Simulation summary

Calculations on C17H15ClO (No. 2) with r2SCAN+rVV10 yield an electron DOS effective mass of 5.9 mₑ, a N_C (300 K) of 3.6e+20 per cm³, a CB1–CB2 separation of 0.38 eV, a hole effective mass of 4.7 mₑ, a valence-band density-of-states effective mass of 5.8 mₑ and an effective density of states at the valence band edge at room temperature of 3.5e+20 per cm³.
Calculations on MoTlNaBr6 (No. 163) with r2SCAN+U+rVV10 yield an electron DOS effective mass of 16 mₑ, a N_C (300 K) of 1.6e+21 per cm³, a CB1–CB2 separation within the CBM spin channel of 2.04 eV, a hole effective mass of 3.3 mₑ, a valence-band density-of-states effective mass of 8.4 mₑ and an effective density of states at the valence band edge at room temperature of 6.2e+20 per cm³.
Calculations on grandidierite (MgAl3SiO9B) with r²SCAN yield an electron DOS effective mass of 0.51 mₑ, a N_C (300 K) of 9.1e+18 per cm³, a CB1–CB2 separation of 1.22 eV, a hole effective mass of 5.6 mₑ, a valence-band density-of-states effective mass of 5.0 mₑ and an effective density of states at the valence band edge at room temperature of 2.8e+20 per cm³.
With r2SCAN+rVV10, we obtain for AgCsBr2 (No. 129) an electron DOS effective mass of 0.29 mₑ, a N_C (300 K) of 4e+18 per cm³, a CB1–CB2 separation of 0.48 eV, a hole effective mass of 1.1 mₑ, a valence-band density-of-states effective mass of 4.2 mₑ and an effective density of states at the valence band edge at room temperature of 2.2e+20 per cm³.
With r2SCAN+rVV10, we obtain for Sn3As2S6 (P-3) an electron DOS effective mass of 3.1 mₑ, a N_C (300 K) of 1.4e+20 per cm³, a CB1–CB2 separation of 0.00 eV, a hole effective mass of 0.26 mₑ, a valence-band density-of-states effective mass of 0.25 mₑ and an effective density of states at the valence band edge at room temperature of 3.2e+18 per cm³.
With r²SCAN, we obtain for Ca4N2Se (No. 63) an electron DOS effective mass of 0.46 mₑ, a N_C (300 K) of 7.7e+18 per cm³, a CB1–CB2 separation of 0.26 eV, a hole effective mass of 1.5 mₑ, a valence-band density-of-states effective mass of 2.1 mₑ and an effective density of states at the valence band edge at room temperature of 7.9e+19 per cm³.
With r²SCAN, we obtain for SrPtO3 (P63mc) an electron DOS effective mass of 8.7 mₑ, a N_C (300 K) of 6.5e+20 per cm³, a CB1–CB2 separation of 0.00 eV, a hole effective mass of 2.4 mₑ, a valence-band density-of-states effective mass of 5.2 mₑ and an effective density of states at the valence band edge at room temperature of 3e+20 per cm³.
With r²SCAN, we obtain for ZrGaLaO5 (No. 15) an electron DOS effective mass of 0.63 mₑ, a N_C (300 K) of 1.3e+19 per cm³, a CB1–CB2 separation of 0.21 eV, a hole effective mass of 2.6 mₑ, a valence-band density-of-states effective mass of 5.3 mₑ and an effective density of states at the valence band edge at room temperature of 3.1e+20 per cm³.